Calculated properties

When PbThF6 (P2/c) is calculated with r²SCAN+rVV10, the field gradient Vzz (Pb) is -10.9 ×10²¹ V/m², the field gradient's asymmetry (Pb) is 0.52, the field gradient Vzz (Th) is -27.8 ×10²¹ V/m², the field gradient's asymmetry (Th) is 0.19, the quadrupole coupling size (Th) is 2093 MHz and the highest NQR line (Th) is 624 MHz.
When HoMn6Sn6 (P6/mmm) is calculated with r2SCAN (remark: 4f moments left out), the log moment slope with log volume is 0.90 and the hydrostatic bulk modulus is 63.4 GPa.
When the (010) ordered MgS0.2Se0.8 surface (Immm) (d_slab = 8.1 Å) is calculated with HSE06, the theoretical smallest direct gap is 3.096 eV.
When PdPt5 (C2/m) is calculated with PBEsol+DMFT, the largest lasting moment of a d shell in the paramagnet is 0.081 μB, the largest instantaneous moment of a d shell is 0.749 μB and the mass enhancement of the quasiparticles is 1.021.
We ran PET-OMat-S+D3(BJ) (machine-learned potential) on MgAl2Se4 (P-42m) (remark: without LO-TO splitting) and found that its top optical phonon is 416 cm⁻¹.
When V2Al (Cmcm) is calculated with GAM, the volume is 13.9 Å³ per atom.
We ran PET-OMAD-S (machine-learned potential) on CdMgSSe (P-4m2) and found that its lowest optical phonon at the zone centre (negative if imaginary) is 39.21 cm⁻¹.
When CrPt2Sn4 (R-3m) is calculated with r2SCAN, the reflectance (450 nm) is 58 %, the reflectance (550 nm) is 55 %, the reflectance (633 nm) is 53 % and the reflectance (650 nm) is 53 %.
When NaTl2InCl6 (I4/m) is calculated with r²SCAN+rVV10, the energy above hull is 5 meV/atom, the cohesive energy is 3.16 eV/atom, the density is 4.72 g/cm³ and the formation energy with spin-orbit coupling is -1.488 eV/atom.
We ran r2SCAN on m-lithium zirconate and found that its electronic permittivity is 3.87, its ionic permittivity is 27.6, its refractive index is 1.97, its birefringence is 0.146, its reflectance below the gap is 0.106 and its electronic polarisability is 7.08 Å³ per formula unit.
When HfTaMn (I4mm) is calculated with r2SCAN, the mean Bader charge (Hf) is 0.97 e, the mean Bader charge (Ta) is -0.05 e and the mean Bader charge (Mn) is -0.92 e.
We ran HSE06 on MnZrSe3 (C2/m) and found that its theoretical least direct gap is 1.07 eV.
We ran r2SCAN on TiFe7 (Im-3m) and found that its density is 7.58 g/cm³.
When V2Al5C5 (P6_3/mmc) (double counting: fixed, bands: r2scan, kelvin: 600) is calculated with r²SCAN+DMFT at 600 K with a fixed double counting, the magnetic ions' share of the states at the poorer edge of the gap by DMFT, taken as 0 if there is no gap or a wide band sets it is 0.00 %.
We ran r²SCAN+rVV10 on Li2ReCl6 (R-3) and found that its largest spin moment on one atom is 2.070 μB.
We ran r²SCAN with HSE06 band edges on zinc at the indium position in Rh2O3(II)-type indium(III) oxide (in the growth limit that most favours this defect) and found that its formation energy with Fermi level in mid gap is 1.96 eV.
We ran PBEsol on RbScHgF6 (P312) and found that its bulk modulus is 26 GPa.
We ran HISS on AgCu2Al4 (R-3m) and found that its theoretical band gap is 0.00 eV.
We ran PBEsol+DMFT on SrCuSe2 (Cmcm) ((001) biaxial strain, ε = +2.4%) and found that its largest lasting moment of a d shell in the paramagnet is 0.006 μB, its largest instantaneous moment of a d shell is 0.420 μB and its mass enhancement of the quasiparticles is 1.006.
We ran r²SCAN+rVV10 on the (100) surface of Zr2SeS3 (C2/m) (ending in Se over 3 S) and found that its outer atoms move out from slab middle (Se) is 0.06 Å.
When RhVSe4 (P-1) is calculated with r²SCAN+rVV10, the magnetisation is 0.076 T and the spin polarisation at Fermi level is 20 %.
When AgMnIn2Te4 (Fmm2) is calculated with r²SCAN+rVV10, the net moment is 0.59 μB per atom.
We ran r2SCAN on Ti30W7N39 (P-31m) and found that its density is 7.36 g/cm³, its cohesive energy is 6.65 eV/atom and its states at Fermi level is 0.40 per eV per atom.
We ran r²SCAN+rVV10 on K2Pt(OH)6 (P-3) and found that its nearest neighbours (O–H) is 0.98 Å, its nearest neighbours (Pt–O) is 2.03 Å and its nearest neighbours (K–O) is 2.73 Å.
We ran r²SCAN + spin-orbit coupling on n-type carriers in AgGaOS (P2_1/c) and found that its Seebeck coefficient at 600 K (doping 1e+18 per cm³) is -439 μV/K, its Seebeck coefficient at 600 K (doping 1e+19 per cm³) is -246 μV/K and its Seebeck coefficient at 600 K (doping 1e+20 per cm³) is -88 μV/K.
We ran r²SCAN+rVV10 on a film of rhombohedral KPrS2(10-14) on monoclinic Ta2O5(100) and found that its work of separation is 0.73 J/m², its shortest distance across is 2.51 Å and its interface dipole is -1.19 eV.
We ran r²SCAN with HSE06 band edges on antisite hafnium on the copper sublattice in Cu2HfTe2S (C2/m) (Wyckoff 4i, x = 0.05, y = 0, z = 0.14, growth conditions giving the defect its lowest formation energy) (remark: further charges may be stable) and found that its formation energy with Fermi level in mid gap is 2.69 eV.
When the 119Sn Mössbauer spectrum of Rb4Mg2PbSn (Amm2) is calculated with r2SCAN, the isomer shift against CaSnO3 or SnO2 (Sn) is 2.08 mm/s, the quadrupole splitting (Sn) is -0.24 mm/s, the field gradient Vzz (Sn) is 2.54 ×10²¹ V/m² and the field gradient's asymmetry (Sn) is 0.87.
We ran LDA on cadmium diarsenide (CdAs2) (I4_122) (+1.6% [001] uniaxial strain) and found that its lowest optical phonon at the zone centre (negative if imaginary) is 49.48 cm⁻¹.
When Mg3ZnTe4 (P-43m) (temperature: 300, grain: 20, mass of: Zn, mass: 200.6) is calculated with Boltzmann equation in the hybrid HSE06, with Zn's mass set to 200.6, the share of the lattice thermal conductivity that is tunnelling between modes at 300 K by the Boltzmann equation in HSE06, with one element's mass changed is 1.60 %, the share of the heat-carrying phonons' scattering that is by four-phonon collisions at 300 K by the Boltzmann equation in HSE06, with one element's mass changed is 14.3 %, the free path beyond which half of the heat is carried at 300 K by the Boltzmann equation in HSE06, with one element's mass changed is 109.2 nm, the lattice thermal conductivity along a at 300 K by the Boltzmann equation in HSE06, with one element's mass changed is 6.18 W/(m K), the lattice thermal conductivity along b at 300 K by the Boltzmann equation in HSE06, with one element's mass changed is 6.18 W/(m K) and the lattice thermal conductivity along c at 300 K by the Boltzmann equation in HSE06, with one element's mass changed is 6.18 W/(m K).
We ran LDA on the (110) MgRuCoSi surface (F-43m) (d_slab = 12.3 Å) and found that its work function is 4.51 eV.
We ran r2SCAN on melt-quenched amorphous silicon aluminum boron oxynitride (Si0.65Al0.21B0.14O0.678N0.765) (remark: a learned potential made the glass) and found that its static dielectric constant is 6.880.